Computed values

When V4MgO10 (Amm2, orthorhombic) is calculated with r2SCAN+U and HSE06 (remark: signs depend on the cell's orientation), the piezoelectric stress coefficient (e15) is 0.29 C/m², the piezoelectric stress coefficient (e24) is -0.19 C/m², the piezoelectric stress coefficient (e31) is 0.00 C/m², the piezoelectric stress coefficient (e32) is -0.07 C/m² and the piezoelectric stress coefficient (e33) is 0.02 C/m². We ran r²SCAN on Zn3GeTe2F6 (C2, monoclinic) (remark: signs depend on the cell's orientation) and found that its piezoelectric stress coefficient (e14) is 0.20 C/m², its piezoelectric stress coefficient (e16) is 0.31 C/m², its piezoelectric stress coefficient (e21) is 0.32 C/m², its piezoelectric stress coefficient (e22) is -0.05 C/m², its piezoelectric stress coefficient (e23) is -0.03 C/m² and its piezoelectric stress coefficient (e25) is 0.09 C/m². When AlInCu2S4 (I-42m, tetragonal) is calculated with r²SCAN (remark: signs depend on the cell's orientation), the piezoelectric stress coefficient (e14) is -0.26 C/m² and the piezoelectric stress coefficient (e36) is -0.13 C/m². When wurtzite MgS is calculated with r²SCAN (remark: signs depend on the cell's orientation), the piezoelectric stress coefficient (e15) is -0.19 C/m², the piezoelectric stress coefficient (e31) is -0.26 C/m² and the piezoelectric stress coefficient (e33) is 0.62 C/m². When InAg2BS4 (I-4, tetragonal) is calculated with r²SCAN (remark: signs depend on the cell's orientation), the piezoelectric stress coefficient (e14) is 0.45 C/m², the piezoelectric stress coefficient (e15) is -0.05 C/m², the piezoelectric stress coefficient (e31) is -0.15 C/m² and the piezoelectric stress coefficient (e36) is 0.08 C/m². When MnBi2YO6 (P1, triclinic) is calculated with r2SCAN+U and HSE06 (remark: signs depend on the cell's orientation), the piezoelectric stress coefficient (e11) is -0.81 C/m², the piezoelectric stress coefficient (e12) is -3.03 C/m², the piezoelectric stress coefficient (e13) is -0.81 C/m², the piezoelectric stress coefficient (e14) is 0.23 C/m², the piezoelectric stress coefficient (e15) is -0.40 C/m² and the piezoelectric stress coefficient (e16) is 1.11 C/m². We ran r²SCAN on Ag2CaSiS4 (I222, orthorhombic) (remark: signs depend on the cell's orientation) and found that its piezoelectric stress coefficient (e14) is 0.61 C/m², its piezoelectric stress coefficient (e25) is 0.31 C/m² and its piezoelectric stress coefficient (e36) is 0.63 C/m². When antarcticite (CaCl2·6H2O) is calculated with r2SCAN+rVV10 and r2SCAN (remark: signs depend on the cell's orientation), the piezoelectric stress coefficient (e11) is -0.02 C/m² and the piezoelectric stress coefficient (e14) is -0.03 C/m². When AgCd2GaSe2S2 (Cm) is calculated with r2SCAN+rVV10 and r2SCAN (remark: signs depend on the cell's orientation), the piezoelectric stress coefficient (e31) is -0.25 C/m², the piezoelectric stress coefficient (e32) is -0.14 C/m², the piezoelectric stress coefficient (e33) is 0.26 C/m² and the piezoelectric stress coefficient (e35) is -0.07 C/m². We ran r²SCAN on CaSc2HfO6 (R3) (remark: signs depend on the cell's orientation) and found that its piezoelectric stress coefficient (e11) is -0.27 C/m², its piezoelectric stress coefficient (e14) is 0.05 C/m², its piezoelectric stress coefficient (e15) is 0.17 C/m², its piezoelectric stress coefficient (e22) is 0.05 C/m², its piezoelectric stress coefficient (e31) is 0.16 C/m² and its piezoelectric stress coefficient (e33) is 0.79 C/m². When GaAs3O9 (Cc, monoclinic) is calculated with r²SCAN (remark: signs depend on the cell's orientation), the piezoelectric stress coefficient (e11) is 0.03 C/m², the piezoelectric stress coefficient (e12) is 0.10 C/m², the piezoelectric stress coefficient (e13) is 0.04 C/m², the piezoelectric stress coefficient (e15) is 0.00 C/m², the piezoelectric stress coefficient (e24) is -0.15 C/m² and the piezoelectric stress coefficient (e26) is 0.06 C/m². We ran r2SCAN+rVV10 and r2SCAN on MgCdTe2 (I-42d) (remark: signs depend on the cell's orientation) and found that its piezoelectric stress coefficient (e14) is 0.12 C/m² and its piezoelectric stress coefficient (e36) is 0.11 C/m². We ran r2SCAN+rVV10 and r2SCAN on WOF4 (I4, tetragonal) (remark: signs depend on the cell's orientation) and found that its piezoelectric stress coefficient (e14) is 0.02 C/m², its piezoelectric stress coefficient (e15) is -0.08 C/m², its piezoelectric stress coefficient (e31) is -0.09 C/m² and its piezoelectric stress coefficient (e33) is 2.19 C/m². We ran r2SCAN+rVV10 and r2SCAN on Ge7F16 (Cc, monoclinic) (remark: signs depend on the cell's orientation) and found that its piezoelectric stress coefficient (e11) is -0.40 C/m², its piezoelectric stress coefficient (e12) is -0.20 C/m², its piezoelectric stress coefficient (e13) is -0.89 C/m², its piezoelectric stress coefficient (e15) is 0.05 C/m², its piezoelectric stress coefficient (e24) is 0.14 C/m² and its piezoelectric stress coefficient (e26) is -0.01 C/m². We ran r²SCAN on Cu2BiLaO2Se2 (P4mm, tetragonal) (remark: signs depend on the cell's orientation) and found that its piezoelectric stress coefficient (e15) is -2.13 C/m², its piezoelectric stress coefficient (e31) is -0.12 C/m² and its piezoelectric stress coefficient (e33) is -0.21 C/m². When Al2Zn2S5 (P21, monoclinic) is calculated with r²SCAN (remark: signs depend on the cell's orientation), the piezoelectric stress coefficient (e34) is 0.13 C/m² and the piezoelectric stress coefficient (e36) is 0.01 C/m².